DFT results

1. Ag4Zn7Al (No. 8): r2SCAN elastic shear modulus 30.2 GPa, Young's modulus E 81.9 GPa, Poisson's ratio 0.36, ρ 8.13 g/cc, bulk modulus 95.2 GPa, universal anisotropy index A^U 1.4
2. MgO (Fm-3m), Al on Mg's site, in the growth that favours it most: r²SCAN with HSE06 band edges (remark: further charges may be stable) energy of formation for net charge +1 with the electron chemical potential at the VBM -3.99 eV, energy of formation for net charge 0 with the electron chemical potential at the VBM 2.50 eV
3. Pd3BiP (Pnma): r2SCAN density of states at the Fermi level with spin-orbit coupling 0.47 per eV per atom
4. Hf2VNi2Pd2As4 (No. 6): r2SCAN ħω_p 1.37 eV, RMS Fermi velocity 2.15 ×10⁵ m/s, resistivity–mean free path product (ρλ) 58.6 ×10⁻¹⁶ Ω m², ħω_p,min 0.61 eV, ħω_p (max) 2.00 eV, resistivity × MFP along the best axis 28.4 ×10⁻¹⁶ Ω m²
5. Sr2CaIrO6 (P21/c): r²SCAN and HSE06 static k value 16.3
6. Fr4CuBr3 (Cmmm): PBEsol aggregate shear-wave velocity VS 0.981 km s⁻¹, Debye temperature (elastic) 89.20 K
7. Ga3AsTe2Se (No. 8): r²SCAN + SOC (remark: The undoped crystal's own electrons and holes change the coefficient by 10 μV/K or more up to 10¹⁸ per cm³ at 900 K, and the second set's often at heavier doping and lower temperature too. Those values hang on the gap, and on giving electrons and holes the same relaxation time. r2SCAN usually makes a gap too narrow. HSE06 gives these bands a gap of 1.31 eV) intrinsic conductivity normalised by the relaxation time τ at 600 K 0.00081 ×10¹⁸ per Ω m s, intrinsic conductivity normalised by the relaxation time τ at 900 K 0.030 ×10¹⁸ per Ω m s
8. PdCuZnAl (No. 216): r2SCAN closest Cu–Zn contact distance 2.59 Å, closest Pd–Al contact distance 2.59 Å, closest Pd–Zn contact distance 2.59 Å
9. MgPt2Cu (No. 139): r2SCAN formation energy -0.55 eV/atom
10. ZrAuAl (No. 194): HSE06 lowest zone-center optical phonon frequency (negative if imaginary) -126.3 cm^-1
11. Cs2AcU3O12 (R-3m): r2SCAN net magnetization 0.06 μ_B/atom
12. Nd2Tl (No. 194): r2SCAN interband contribution to ε2 at 3 eV 14, interband contribution to ε2 at 5 eV 4.8